| Crystal | Symmetry | Method | Result |
|---|---|---|---|
| NaCaPuBr₆ | #163 | r2SCAN+rVV10 | density-of-states mass of conduction electrons 19 m₀; effective density of states at the conduction band edge at 300 K 2.2e+21 per cm³; separation between the lowest conduction band and the next one of the same spin 0.00 eV; energy separation to the opposite-spin conduction band minimum 1.67 eV; m_dh* 24 m₀; effective valence band density of states (300 K) 2.9e+21 per cm³ |
| Sr₂HoPaBi₄ | #10 | r2SCAN+rVV10 | density-of-states mass of conduction electrons 2.8 m₀; effective density of states at the conduction band edge at 300 K 1.2e+20 per cm³; energy offset of the second conduction band from the first 0.01 eV; hole mass 0.52 m₀; m_dh* 0.90 m₀; effective valence band density of states (300 K) 2.1e+19 per cm³ |
| CsBeP | #12 | r2SCAN+rVV10 | density-of-states mass of conduction electrons 2.8 m₀; effective density of states at the conduction band edge at 300 K 1.2e+20 per cm³; energy offset of the second conduction band from the first 0.24 eV; hole mass 0.55 m₀; m_dh* 3.6 m₀; effective valence band density of states (300 K) 1.7e+20 per cm³ |
| TlCaIO₆ | #163 | DFT-r2SCAN | density-of-states mass of conduction electrons 0.42 m₀; effective density of states at the conduction band edge at 300 K 6.9e+18 per cm³; energy offset of the second conduction band from the first 0.92 eV; hole mass 9.3 m₀; m_dh* 12 m₀; effective valence band density of states (300 K) 1.1e+21 per cm³ |
| MgPdPt2O6 | Cmmm | DFT-r2SCAN | density-of-states mass of conduction electrons 3.6 m₀; effective density of states at the conduction band edge at 300 K 1.7e+20 per cm³; energy offset of the second conduction band from the first 0.22 eV; hole mass 1.4 m₀; m_dh* 3.7 m₀; effective valence band density of states (300 K) 1.8e+20 per cm³ |
| ordered Cs₀.₅K₀.₃₇₅Na₀.₁₂₅Br | #166 | r2SCAN+rVV10 | density-of-states mass of conduction electrons 0.38 m₀; effective density of states at the conduction band edge at 300 K 5.9e+18 per cm³; energy offset of the second conduction band from the first 0.57 eV; hole mass 3.9 m₀; m_dh* 4.4 m₀; effective valence band density of states (300 K) 2.4e+20 per cm³ |
| Na₄SrAs₂ | #166 | r2SCAN+rVV10 | density-of-states mass of conduction electrons 0.12 m₀; effective density of states at the conduction band edge at 300 K 1.1e+18 per cm³; energy offset of the second conduction band from the first 1.89 eV; hole mass 0.75 m₀; m_dh* 2.4 m₀; effective valence band density of states (300 K) 9.3e+19 per cm³ |
| silver hexafluoroantimonate | #225 | DFT-r2SCAN | density-of-states mass of conduction electrons 0.59 m₀; effective density of states at the conduction band edge at 300 K 1.1e+19 per cm³; energy offset of the second conduction band from the first 4.54 eV; hole mass 3.6 m₀; m_dh* 15 m₀; effective valence band density of states (300 K) 1.4e+21 per cm³ |